First-principles data

At the HSE06 hybrid DFT level, a substitutionally disordered alloy of Cu₂ZnGeS₃Se (I4̄2m, #121) shows a theoretical gap bowing of 0.14 eV.